r2SCAN predicts that MnPt2Ge (space group Cmcm, orthorhombic) has a resistivity times mean free path along worst axis of 28.3 ×10⁻¹⁶ Ω m² and a spin polarisation of current of 45 %. r²SCAN+D4 predicts that LaSbO4 (space group C2/c, monoclinic) has an electron effective mass of 0.46 electron masses. r²SCAN+rVV10 gives AuAlTe2 (space group P42/m) a gap slope with pressure of -281 meV/GPa, a computed gap slope with log volume of 4.09 eV, a computed least direct gap slope with log volume of 2.44 eV and a hydrostatic bulk modulus of 14.6 GPa. r2SCAN gives Y6Si2AsSe3 (space group C2/m, monoclinic) a volume of 24.7 Å³ per atom. r2SCAN predicts that AgCaTeBr (space group R-3m, rhombohedral) (at the lattice parameters of CaAgTeI) has a hole mass (harmonic mean over directions) of 0.595 m_e. r²SCAN+rVV10 gives P4/nmm SnO(001) on P-1 HfZrO4(001) [baddeleyite (001)] a work of separation of 0.830 J/m², a shortest distance across of 2.94 Å and an interface dipole of -0.783 eV. r2SCAN predicts that Zr4CN3 (space group Pm-3m) has a permittivity at 633 nm (ε1) of -9.2 and a permittivity at 633 nm (ε2) of 2.6. r2SCAN predicts that a (110)-oriented surface of beta-NbH (outermost layer a half-occupied layer of Nb, subsurface NbH2) has a tensile surface stress averaged over directions of 1.7 N/m. r²SCAN+rVV10 predicts that Rb4Ta2S11 (space group Pca21) has a volume of 27.3 Å³ per atom. r2SCAN gives Sc7Cl12 (space group R3) a largest spin moment within a sphere of 0.52 μB. r2SCAN gives niningerite (MgS) a density of 2.66 g/cm³, an energy above competing phases of -842 meV/atom and a cohesive energy of 4.01 eV/atom. Measurements on MgS (Fm-3m) find a density of 2.68 g/cm³ (pycnometry) and a cohesive energy of 185 kcal/mol (298 K). r²SCAN+U gives MoNaO2 (space group R-3m, rhombohedral) (temperature: 300) a share of the heat-carrying phonons' scattering that is by four-phonon collisions at 300 K by the Boltzmann equation in r2SCAN+U of 19.4 % and a free path beyond which half of the heat is carried at 300 K by the Boltzmann equation in r2SCAN+U of 37.0 nm.